* TlAg2RuCl6 [R-3]: r²SCAN+rVV10 field gradient Vzz (Tl) -9.76 ×10²¹ V/m², field gradient's asymmetry (Tl) 0.00, field gradient Vzz (Ag) 4.03 ×10²¹ V/m², field gradient's asymmetry (Ag) 0.01, field gradient Vzz (Ru) 17.7 ×10²¹ V/m², field gradient's asymmetry (Ru) 0.10
* Zn2ScAl3O8 [R-3m], on the lattice of Zn2ScGa3O8: MACE-MPA-0 (machine-learned potential) lowest optical phonon at the zone centre (negative if imaginary) 141.3 cm⁻¹
* Nb₂MoSe₄S₂ [R3m]: r²SCAN+rVV10 states at the Fermi level 0.057 per eV per atom
* RhCu [P4/nmm]: DFT-r2SCAN resistivity at 300 K 14 μΩ cm
* YAlGeO₅ [Pbam]: DFT-r2SCAN bulk over shear modulus 1.84, longitudinal sound speed 8.05 km/s, transverse sound speed 4.52 km/s, mean sound speed 5.03 km/s, Debye temperature 682 K, minimum lattice thermal conductivity 2.0 W/(m K)
* CaGe₀.₅Sn₀.₅ [Cmcm], substitutionally disordered alloy: DFT-r2SCAN mixing energy 21.8 meV/atom, interaction parameter 0.174 eV per shared site, density 4.10 g/cm³, volume above Vegard's law 0.5 %
* SmAu₂Si₂ [I4/mmm]: DFT-r2SCAN nearest neighbours (Si–Si) 2.32 Å, nearest neighbours (Au–Si) 2.55 Å, nearest neighbours (Sm–Si) 3.24 Å
* YAl [Cmcm], (001) surface, 6.6 Å film: DFT-PBEsol calculated band gap 0.0 eV
* alpha-SnSe, +2.25% shear strain between [100] and [001]: r²SCAN+rVV10 electron effective mass 0.22 m_e
* Y₂Ni₅Si₄ [Fmmm]: DFT-r2SCAN nearest neighbours (Ni–Si) 2.22 Å, nearest neighbours (Y–Si) 3.00 Å
* Sr₂CeI₆ [C2/m]: r²SCAN+rVV10 states at Fermi level with spin-orbit coupling 0.43 per eV per atom
* MgZn₅S₆ [C222], -2% uniaxial strain along [001]: AM05 calculated smallest direct gap 2.471 eV
* Ba2ScO3F [Immm]: DFT-HSE06 calculated least direct gap 4.67 eV
* ScGe₂ [Cmcm], +3.6% uniaxial strain along [001]: PET-OMAD-S (machine-learned potential) lowest optical phonon at the zone centre (negative if imaginary) 77.31 cm⁻¹
* Sc₂RuGa [P4/mmm]: DFT-r2SCAN resistivity times mean free path along worst axis 15.2 ×10⁻¹⁶ Ω m²
* NbIrAl [P6̄2m]: DFT-r2SCAN nearest neighbours (Ir–Al) 2.60 Å, nearest neighbours (Nb–Ir) 2.77 Å
* CuMg(SeO3)2 [C2/m], at 300 K: DFT-r2SCAN frequency below which heat is carried in 100 nm grains (50%) 79 cm-1, frequency below which heat is carried in 100 nm grains (90%) 244 cm-1
* CuAuInAlTe₄ [I4̄], -0.8% biaxial strain in the (110) plane: HISS calculated smallest direct gap 1.156 eV, energy relative to the unstrained cell 1.204 meV/atom, mean in-plane stress, positive in tension -0.811 GPa
* CoSn2Si2 [C2/m]: DFT-r2SCAN density of states within about 0.2 eV of the Fermi level 0.435 states/eV per atom
* Cs2Te3 [Cmc21], Sb on Te's site, site 4a at 0 0.28 0.65: DFT-HSE06 transition level above valence band (+1/0) 0.17 eV, transition level below conduction band (+1/0) 0.99 eV
* Ti₄Mo [C2/m]: PET-OMAD-S (machine-learned potential) bulk modulus 119 GPa
* Au₁₄ZnSn [P4/mmm]: DFT-r2SCAN plasma frequency 6.72 eV, rms Fermi velocity 10.2 ×10⁵ m/s, resistivity times mean free path 11.6 ×10⁻¹⁶ Ω m², lowest plasma frequency 6.48 eV, highest plasma frequency 6.85 eV, resistivity times mean free path along best axis 11.2 ×10⁻¹⁶ Ω m²
* Ag₃Zn₄ [Immm]: DFT-r2SCAN mean Bader basin volume (Ag) 17.7 Å³, mean Bader basin volume (Zn) 13.5 Å³
* β-Ga₂O₃ [C2/m], nearest-neighbor S_O–Gaᵢ pair: DFT-HSE06 (remark: S_O–Ga_i(+7) may not be converged; S_O–Ga_i(+5) may not be converged) transition level above valence band (+7/+5) 0.41 eV, transition level below conduction band (+7/+5) 3.77 eV
* Ta₇Nb₅(201) surface [Cmmm]: DFT-r2SCAN (remark: on (201), next to Ta) barrier to splitting adsorbed H2O in r2SCAN 0.22 eV, energy of H2O's fragments side by side in r2SCAN -3.25 eV, transition-state energy for splitting H2O in r2SCAN -0.566 eV
* Bi₆WO₁₂ [R3̄]: DFT-r2SCAN strongest infrared line 579 cm-1, strongest infrared line's intensity 6240 km/mol, total infrared intensity 27718 km/mol, highest polar longitudinal frequency 689 cm-1
* Ni₃GeAs [Pmmn]: DFT-r2SCAN quadrupole coupling size (As) 63.5 MHz, highest NQR line (As) 32.5 MHz
* YZrBi [P4/nmm]: r²SCAN+rVV10 mean interband ε2 from 800 to 2500 nm 21
* CuNiV2O7 [P21/c]: DFT-r2SCAN largest atomic moment 1.57 μB, magnetisation 0.00 T, lead of parallel spins over the best other order -15 meV per magnetic atom
* Zn₂NiMn₃O₈ [C2/m]: DFT-HSE06 calculated least direct gap 1.84 eV
* BiO(NO₃) [Aem2]: DFT-HSE06 calculated layer band gap 4.35 eV
* Sr₂MnN₂ [C2/m]: DFT-r2SCAN magnetic moment 0.0 μB/atom